1. tetragonal NbAs(101)/orthorhombic LaYO3(001) interface: r2SCAN+rVV10 (remark: this method failed a lab check: work of separation) work of separation 2.19 J/m²